Calculated properties

Calculations on SnNa₂MgTe₄ [I-4, #82] (lattice parameters set to MgAg₂SnTe₄ values) with SevenNet-l3i5 (machine-learned potential) yield a lowest q = 0 optical phonon frequency ν_opt (minus sign if imaginary) of -31.48 1/cm.

With SevenNet-l3i5 (machine-learned potential), we obtain for ordered LiBr₀.₅I₀.₅ [I-42d, #122] a lowest q = 0 optical phonon frequency ν_opt (minus sign if imaginary) of 46.83 1/cm.

With r2SCAN, we obtain for Y₂La₂O₄TeSe [Amm2, #38] (+1% (001) biaxial strain) a lowest q = 0 optical phonon frequency ν_opt (minus sign if imaginary) of 52.04 1/cm, a mean electronic dielectric constant ε∞ of 5.908 and a polarization-averaged long-wavelength refractive index of 2.431.

With PET-OMat-S (machine-learned potential), we obtain for Ni₂Pd₃Mg [P-3m1, #164] a lowest q = 0 optical phonon frequency ν_opt (minus sign if imaginary) of 82.03 1/cm.

With PBEsol, we obtain for TaSiP [P4/nmm, #129] a lowest q = 0 optical phonon frequency ν_opt (minus sign if imaginary) of 96.38 1/cm.

Calculations on CMo2 [P-3m1] (+1.5% biaxial strain in the (10-10) plane, other dimensions held) with HSE06 yield a lowest q = 0 optical phonon frequency ν_opt (minus sign if imaginary) of 189.5 1/cm.

With PBEsol, we obtain for MoNb₄ [I4/m, #87] (-1% (001) biaxial strain) a lowest q = 0 optical phonon frequency ν_opt (minus sign if imaginary) of 166.7 1/cm.

Calculations on SnAu₂Ba₂ [Immm, #71] (+3% biaxial strain parallel to (100), zero out-of-plane strain) with r2SCAN yield a lowest q = 0 optical phonon frequency ν_opt (minus sign if imaginary) of 44.11 1/cm.